Computed values

| compound | symmetry | system | theory | result |
|---|---|---|---|---|
| Fe6Ge2N | P4/mmm | - | r²SCAN | second-order elastic constant C11 282 GPa; second-order elastic constant C12 67.3 GPa; second-order elastic constant C13 130 GPa; second-order elastic constant C33 179 GPa; second-order elastic constant C44 72.5 GPa; second-order elastic constant C66 69.2 GPa |
| stannous chlorophosphate | Ama2, #40 | p-type carriers | r²SCAN with spin–orbit coupling | (PF/τ)_max (300 K, abs(S) ≥ 100 μV/K) 9.2 ×10¹⁰ W/(m K² s) |
| Fe₅As | C2/m, #12 | - | r²SCAN with spin–orbit coupling | spin magnetization 2.12 T |
| MgPt8 | I4/mmm | - | r²SCAN | length of lattice vector a 8.352 Å; lattice parameter c 3.934 Å; density 19.18 g/cc; avg. NN distance r_NN 2.751 Å |
| C₁₆H₃₀Si₂ | P1̄, #2 | - | r²SCAN+rVV10 | zz component of the Si electric-field-gradient tensor in its principal axis system 1.45 ×10²¹ V/m²; EFG asymmetry parameter η at the Si site 0.20 |
| strontium nitride hydride | R3̄m, #166 | - | PET-MAD-S 1.6+D3(BJ) (machine-learned potential) | formation energy -0.83 eV per atom |
| AgCd₂GaS₄ | I4̄2m, #121 | p-type carriers | r²SCAN with spin–orbit coupling | Seebeck coefficient at 300 K and a carrier concentration of 1e+18 cm⁻³ 604 uV/K; Seebeck coefficient at 300 K and a carrier concentration of 1e+19 cm⁻³ 409 uV/K; Seebeck coefficient at 300 K and a carrier concentration of 1e+20 cm⁻³ 237 uV/K; Seebeck coefficient at 300 K and a carrier concentration of 1e+21 cm⁻³ 114 uV/K |
| BaAg₂Ga | P6₃/mmc, #194 | - | r²SCAN | bulk modulus 44 GPa |
| CaCoNb₂N₄ | Cmcm, #63 | - | r²SCAN | Co quadrupolar coupling magnitude 44.3 MHz; highest zero-field quadrupole resonance frequency of the Co nuclei 9.39 MHz; zz component of the Nb electric-field-gradient tensor in its principal axis system -3.12 ×10²¹ V/m²; EFG asymmetry parameter η at the Nb site 0.76; Nb quadrupolar coupling magnitude 24.1 MHz; highest zero-field quadrupole resonance frequency of the Nb nuclei 3.83 MHz |
| Ti₃AlN | Cmcm, #63 | (130) surface | r²SCAN | γ_surf 2.08 J/m^2 |
| CeNi₃ | P6₃/mmc, #194 | - | r²SCAN | ρλ along the worst axis 29.0 ×10⁻¹⁶ Ω m²; transport spin polarization P_t -14 % |
| La₅CoAg₂ | Pbam, #55 | - | r²SCAN | intraband plasma frequency 2.05 eV; Fermi-surface rms average of v_F 2.05 ×10⁵ m/s; product of electrical resistivity ρ and carrier mean free path λ 26.0 ×10⁻¹⁶ Ω m²; minimum plasma energy ħω_p 1.65 eV; maximum plasma frequency 2.46 eV; product of bulk resistivity and mean free path (ρ_0λ) along the optimal axis 20.1 ×10⁻¹⁶ Ω m² |